First-principles data

Sb4Se3S3 in Pmc21, S self-interstitial, in the growth that favours it most | r2SCAN+rVV10 with HSE06 band edges | formation energy with the Fermi level at midgap 1.00 eV
Sr2Ni4AlGe3 in P-4m2 | DFT-r2SCAN | mean Bader effective charge QB of Sr 1.35 e | mean Bader effective charge QB of Ni -0.69 e | mean Bader effective charge QB of Al 1.37 e | mean Bader effective charge QB of Ge -0.43 e
TiMoFe2As4 in Pm, on the lattice of CrMoFe2As4 | DFT-r2SCAN | net spin moment 0.68 Bohr magnetons per atom
β-silicon nitride, C at the Si position next to Ti at the Si position | DFT-HSE06 (remark: some electrons of C_Si–Ti_Si(-4) may be the host's own; C_Si–Ti_Si(-4) may not be converged; shallow levels aren't counted) | most negative stable charge state -4 e
InAl3N4 in Cm, Mn at the In position | r2SCAN with HSE06 band edges | (+2/+1) defect level above the top of the valence band 0.84 eV | (+2/+1) defect level below the bottom of the conduction band 2.66 eV | (+1/0) defect level above the top of the valence band 1.55 eV | (+1/0) defect level below the bottom of the conduction band 1.95 eV | (0/-1) defect level above the top of the valence band 2.48 eV | (0/-1) defect level below the bottom of the conduction band 1.03 eV
Ba3Al4O9 in P-1, at 300 K | DFT-r2SCAN | a-axis phonon thermal conductivity κph 2.3 W/(m·K) | b-direction phonon thermal conductivity kph 2.6 W/(m·K) | phonon thermal conductivity parallel to c 2.9 W/(m·K)
InPF6 in R-3, (12-32) surface | r2SCAN+rVV10 | surface energy γ 0.22 J m⁻²
NbSeSI2 in P-1, 2D slab, 1 layer | r2SCAN+D3(BJ) | electron effective mass 0.95 m_0
Ca5Zn4Al in P4/mmm | DFT-r2SCAN | formation energy from the elements -0.23 eV per atom
KInSe2 in C2/c | r2SCAN+rVV10 | energy above the ground-state hull 13 meV atom⁻¹ | crystal binding energy relative to isolated atoms 3.34 eV per atom | theoretical density 4.14 g/cm^3
MgNiRhO4 in Imma | r2SCAN+U | G 56.5 GPa | Young's modulus 152 GPa | Poisson coefficient 0.35 | theoretical density 5.52 g/cm^3 | bulk modulus (K) 169 GPa | elastic anisotropy (universal index) 0.67
MgGeN2 in R-3m, +0.5% uniaxial strain along [1-100] | DFT-HSE06 | cell parameter along the c axis 14.85 angstrom | theoretical density 5.543 g/cm^3 | mean nearest-neighbour distance 2.066 angstrom | minimum first-shell distance around Ge 2.024 angstrom | maximum first-shell bond length around germanium 2.037 angstrom | average lateral strain -0.093 % [experiment: unstrained MgGeN2 (Pna21): density 4.41 g/cm³ (X-ray density, X-ray powder diffraction)]
silica in Cmc21 | DFT-r2SCAN | electron effective mass 0.61 m_0 [experiment: SiO2 (amorphous): electron mass 0.5 m_e (film, tunnelling effective mass, thermally grown thin oxide, Fowler-Nordheim tunnelling)]
BaAsTeO6 in P312 | DFT-r2SCAN | total spin moment M_spin with spin–orbit coupling (SOC) 0.62 μB per formula unit
Zr5Mn3 in P4/mmm | PET-OMat-S (machine-learned potential) | lowest zone-center optical phonon frequency (negative if imaginary) 25.15 cm⁻¹
a-Te40Se34Ge26 | r2SCAN+rVV10 (remark: a learned potential made the glass) | harmonic cV at 100 K 0.189 J/g·K | harmonic cV at 150 K 0.220 J/g·K | harmonic cV at 200 K 0.234 J/g·K | harmonic cV at 250 K 0.242 J/g·K | harmonic cV at 300 K 0.247 J/g·K | harmonic cV at 400 K 0.251 J/g·K